First-principles data

crystal; symmetry; method; result
Rb2MnGeCl6; Fm-3m; hybrid DFT (HSE06); unit-cell volume (Z = 4) 1112 Å³
W2NbCN2; Imm2; N12; "unit-cell volume 260.7 Å³; number of formula units Z 4"
GaBiSSe3; P1; DFT (LDA); "unit cell volume 169.8 Å³; number of formula units Z 1"
tungsten digermanide; I4/mmm; SevenNet-l3i5 (machine-learned potential); "unit-cell volume 92.69 Å³; number of formula units Z 2; volume per atom 15.45 Å³"
WPt5; P-62m; CHGNet 0.3.0 (machine-learned potential); "volume of the conventional unit cell (Z = 1) 93.64 Å³; volume per atom 15.61 Å³"
HfPd3; Pm-3m; optB86b-vdW; "unit cell volume 62.89 Å³; number of formula units Z 1"
SrCaO2; I41/amd; rigid-ion Morse (force field); "cell volume 244.7 Å³; number of formula units Z 4"
Fe3Sn; Pm-3m; DFT (r2SCAN); "unit cell volume 55.96 Å³; number of atoms in the cell 4"
Zn3HgTe4; R3m; MACE-MPA-0 (machine-learned potential); "unit-cell volume (hexagonal axes) 756.7 Å³; number of formula units Z 3; volume per atom 31.53 Å³"
PdNiSb; F-43m; MS2; conventional cell volume (12 atoms) 200.1 Å³
GaAl2PAs2; Imm2; PET-OMat-S (machine-learned potential); conventional cell volume (12 atoms) 271.8 Å³
Li4Pd2Sn; R-3m; r²SCAN+rVV10; "volume of the conventional unit cell (hexagonal axes) 326.8 Å³; number of formula units Z 3; volume per atom 15.56 Å³"
Ba5SrB2P2O6; P-6m2; MS-PBEl; "cell volume 355.0 Å³; number of formula units Z 1; volume per atom 22.19 Å³"
niobium(IV) oxide; C2/m; DFT (r2SCAN); unit cell volume (Z = 8) 325.0 Å³
PdTl2F6; Fm-3m; SevenNet-0 (machine-learned potential); "volume of the conventional unit cell 627.0 Å³; number of atoms in the cell 36"
ZnHgAsBr; R3m; DFT (PBEsol); "cell volume (hexagonal axes) 321.5 Å³; number of atoms in the cell 12"
Sc4Sb3S; Cmmm; DFT (r2SCAN); "volume of the conventional unit cell 376.3 Å³; number of atoms in the cell 16"
Hf15WO32; P1; DFT (r2SCAN); volume of the unit cell (Z = 1) 531.8 Å³
Nb5IrGa2; I4/mmm; r²SCAN+SOC; "unit cell volume (Z = 2) 266.5 Å³; volume per atom 16.66 Å³"
Mn2Be17; R-3m; DFT (PBE); "volume of the unit cell (hexagonal axes) 474.2 Å³; number of formula units Z 3; volume per atom 8.320 Å³"
silicon dioxide; P6222; DFT (r2SCAN); "cell volume 122.8 Å³; number of atoms in the cell 9"
Ge2O; P-3m1; hybrid DFT (HSE06); "volume of the unit cell (Z = 1) 43.11 Å³; volume per atom 14.37 Å³"
Cd7Se5Te2; R3m; DFT (r2SCAN); "volume of the unit cell (hexagonal axes) 1285 Å³; number of formula units Z 3"
GdLuTi4Ir4; Cmmm; DFT (PBEsol); "volume of the conventional unit cell (Z = 2) 373.4 Å³; volume per atom 18.67 Å³"
Sc2TiAlO; P4/mmm; DFT (r2SCAN); "unit-cell volume (Z = 1) 79.50 Å³; volume per atom 15.90 Å³"
LaY3Ag2; P4/mmm; BEEF-vdW; unit-cell volume (Z = 1) 168.6 Å³
Al5Ga; Cmmm; OFR2; "volume of the unit cell 191.9 Å³; number of formula units Z 2"
MoTlF6; Fm-3m; DFT (r2SCAN); "unit-cell volume 814.6 Å³; number of atoms in the cell 32"
CsAuSiS3; C2/m; r²SCAN+rVV10; cell volume (24 atoms) 673.0 Å³
CsNa5Au2; Immm; DFT (r2SCAN); "unit cell volume (16 atoms) 529.3 Å³; volume per atom 33.08 Å³"
Nb5Mn; Cmmm; DFT (PBEsol); "cell volume V 194.9 Å³; number of atoms in the cell 12"
MgAl6P6Te; P63; DFT (r2SCAN); "volume of the unit cell (Z = 2) 617.4 Å³; volume per atom 22.05 Å³"